tetrataenite (FeNi) / r²SCAN / M_tot per f.u.: 3.43 μ_B
LiGeSbSe3 in P21, #4 / r²SCAN+rVV10 / M_tot per f.u.: 0.00 μ_B